crystal	symmetry	functional	result
EuTiF₆	Fm3̄m	DFT (r2SCAN)	volume of the unit cell (Z = 4) 614.1 Å³
Ti8TaTlSi2C6	P-3m1	DFT (r2SCAN)	unit-cell volume 227.0 Å³; number of atoms in the cell 18; volume per atom 12.61 Å³
In2TiBr6	P-3	r2SCAN+rVV10	conventional cell volume (Z = 1) 270.9 Å³; volume per atom 30.10 Å³
InBNP	P3m1	DFT-PBE	conventional cell volume (Z = 1) 56.48 Å³; volume per atom 14.12 Å³
CdZn₄Se₅	R3m	DFT-PBEsol	volume of the conventional unit cell (hexagonal axes) 705.0 Å³; number of formula units Z 3
Ba₂PbO₄	Pbam	SevenNet-l3i5 (machine-learned potential)	conventional cell volume (Z = 2) 260.0 Å³
V5S2	I4/mmm	rVV10	unit cell volume 204.4 Å³; number of atoms in the cell 14
FeB-type MnB	Pnma	r2SCAN+rVV10	volume of the conventional unit cell (8 atoms) 66.24 Å³; volume per atom 8.280 Å³
Pb₂TeS	P4/mmm	SCAN	volume of the unit cell 122.3 Å³; number of formula units Z 1; volume per atom 30.56 Å³
LaWC₂	Pnma	DFT (r2SCAN)	unit cell volume 239.8 Å³; number of atoms in the cell 16; volume per atom 14.99 Å³
In₂BiSbO₄	P2/m	DFT (r2SCAN)	cell volume (8 atoms) 130.7 Å³
Pt₃CuAl₂	P4/mmm	optB86b-vdW	conventional cell volume (Z = 1) 84.95 Å³
CaSbSe₂F	P4/nmm	SevenNet-l3i5+D3(BJ) (machine-learned potential)	unit cell volume 221.8 Å³; number of formula units Z 2; volume per atom 22.18 Å³
HgSe	P4₂/mnm	DFT-PBEsol	cell volume V (Z = 4) 244.9 Å³
Sr₄Pd₂Au	R3̄m	DFT (r2SCAN)	unit cell volume (hexagonal axes, 21 atoms) 635.6 Å³
NaYO2	I41/amd	DFT (r2SCAN)	volume of the conventional unit cell (Z = 4) 216.2 Å³
Ir₂Te	P6₃/mmc	SOGGA	unit cell volume 108.6 Å³; number of formula units Z 2; volume per atom 18.10 Å³
La₁₁AgAl₆B₆₀	P4/mmm	DFT-PBEsol	unit cell volume 861.1 Å³; number of formula units Z 1
NpCo₂Ge₂	I4/mmm	PBEsol+U	volume of the unit cell (Z = 2) 152.0 Å³
ZrTiH₂	Pm	PET-MAD-S 1.6 (machine-learned potential)	volume of the conventional unit cell 138.0 Å³; number of formula units Z 3
Ti₅Ga₄	P6₃/mcm	DFT-PBEsol	conventional cell volume 280.5 Å³; number of formula units Z 2
Y2ScAlN4	P2/m	DFT (r2SCAN)	cell volume V 98.42 Å³; number of atoms in the cell 8; volume per atom 12.30 Å³
Ga₂BPAs₂	Imm2	hybrid DFT (HSE06)	unit-cell volume 222.4 Å³; number of formula units Z 2; volume per atom 18.53 Å³
NaTlMnO₄	P3̄m1	DFT (r2SCAN)	unit cell volume (Z = 2) 207.3 Å³
SrGaAsO	R3m	DFT (r2SCAN)	volume of the conventional unit cell (hexagonal axes) 251.5 Å³; number of formula units Z 3; volume per atom 20.96 Å³
LiAuCuIn	F4̄3m	DFT-PBEsol	unit cell volume (Z = 4) 242.7 Å³; volume per atom 15.17 Å³
ordered Ge₁.₅Si₀.₅C₃	R3m	BEEF-vdW	unit cell volume (hexagonal axes) 334.5 Å³; number of atoms in the cell 30
Ba₂H₃Cl	P3̄m1	r2SCAN+rVV10	cell volume (6 atoms) 121.0 Å³
FeRh₂Pd	P4mm	DFT-PBE	volume of the conventional unit cell 55.98 Å³; number of atoms in the cell 4
Cu₃Ni	Pm3̄m	EAM (force field)	volume of the conventional unit cell 47.05 Å³; number of formula units Z 1
chalcopyrite CdSnP₂	-	optB88-vdW	unit-cell volume 427.2 Å³; number of atoms in the cell 16
ZrS₂	P6₃mc	r2SCAN+D3(BJ)	unit cell volume (6 atoms) 137.8 Å³